At the PBEsol+DMFT level, MnN2Se2 (P-3m1, trigonal) shows a max. long-lived d moment (PM state) of 3.362 Bohr magnetons and a highest instantaneous on-site magnetic moment of the d electrons of 3.577 Bohr magnetons. According to PBEsol+DMFT, Te_P in MgNiP (P63/mmc, hexagonal) (1/8 substitution) has a max. long-lived d moment (PM state) of 0.081 Bohr magnetons and a highest instantaneous on-site magnetic moment of the d electrons of 0.954 Bohr magnetons. At the PBEsol+DMFT level, Ni4Au (R-3m, rhombohedral) shows a max. long-lived d moment (PM state) of 0.411 Bohr magnetons, a highest instantaneous on-site magnetic moment of the d electrons of 1.043 Bohr magnetons and a quasiparticle mass enhancement of 2.745. At the PBEsol+DMFT level, ZrNbVN3 (Cm, monoclinic) shows a max. long-lived d moment (PM state) of 0.343 Bohr magnetons, a highest instantaneous on-site magnetic moment of the d electrons of 1.715 Bohr magnetons and a quasiparticle mass enhancement of 1.277. At the PBEsol+DMFT level, CuZrI6 (C2, monoclinic) shows a max. long-lived d moment (PM state) of 0.025 Bohr magnetons and a highest instantaneous on-site magnetic moment of the d electrons of 0.223 Bohr magnetons. According to PBEsol+DMFT, MnFe4 (Fmmm, orthorhombic) has a max. long-lived d moment (PM state) of 1.668 Bohr magnetons and a highest instantaneous on-site magnetic moment of the d electrons of 2.429 Bohr magnetons. According to PBEsol+DMFT, CrN (Pnma, orthorhombic) has a max. long-lived d moment (PM state) of 0.311 Bohr magnetons, a highest instantaneous on-site magnetic moment of the d electrons of 1.879 Bohr magnetons and a quasiparticle mass enhancement of 1.453. According to PBEsol+DMFT, Co3Pt2Cu (C2/m, monoclinic) (-1.5% (001) biaxial strain) has a max. long-lived d moment (PM state) of 1.263 Bohr magnetons, a highest instantaneous on-site magnetic moment of the d electrons of 1.772 Bohr magnetons and a quasiparticle mass enhancement of 2.810. According to PBEsol+DMFT, Ca2RuO4 (I4/mmm, tetragonal) has a max. long-lived d moment (PM state) of 0.718 Bohr magnetons, a highest instantaneous on-site magnetic moment of the d electrons of 1.688 Bohr magnetons and a quasiparticle mass enhancement of 1.759. According to PBEsol+DMFT, Pd_Al in AgAlO2 (P63/mmc, hexagonal) (1/8 substitution) has a max. long-lived d moment (PM state) of 0.563 Bohr magnetons and a highest instantaneous on-site magnetic moment of the d electrons of 1.210 Bohr magnetons. At the PBEsol+DMFT level, Rh3PtAl4 (Pmmm, orthorhombic) (at 1.5 gigapascals) shows a max. long-lived d moment (PM state) of 0.041 Bohr magnetons, a highest instantaneous on-site magnetic moment of the d electrons of 1.114 Bohr magnetons and a quasiparticle mass enhancement of 1.053. At the PBEsol+DMFT level, PdPtSn2S8 (P-1) (+3.6% biaxial strain in the (100) plane, other dimensions held) shows a max. long-lived d moment (PM state) of 0.000 Bohr magnetons and a highest instantaneous on-site magnetic moment of the d electrons of 0.984 Bohr magnetons. According to PBEsol+DMFT, CrMnSb2O8 (Cmmm) (+1.5% shear strain between [010] and [100]) has a max. long-lived d moment (PM state) of 3.880 Bohr magnetons and a highest instantaneous on-site magnetic moment of the d electrons of 3.952 Bohr magnetons. At the PBEsol+DMFT level, Ti3As (Pm-3n) shows a max. long-lived d moment (PM state) of 0.272 Bohr magnetons, a highest instantaneous on-site magnetic moment of the d electrons of 1.675 Bohr magnetons and a quasiparticle mass enhancement of 1.250. According to PBEsol+DMFT, VIrCoGa (F-43m, cubic) has a max. long-lived d moment (PM state) of 1.302 Bohr magnetons and a highest instantaneous on-site magnetic moment of the d electrons of 1.837 Bohr magnetons. At the PBEsol+DMFT level, LaFe2Si (C2/m) shows a max. long-lived d moment (PM state) of 1.158 Bohr magnetons, a highest instantaneous on-site magnetic moment of the d electrons of 2.021 Bohr magnetons and a quasiparticle mass enhancement of 2.817. At the PBEsol+DMFT level, Ti2CSi MAX phase shows a max. long-lived d moment (PM state) of 0.086 Bohr magnetons, a highest instantaneous on-site magnetic moment of the d electrons of 1.562 Bohr magnetons and a quasiparticle mass enhancement of 1.097.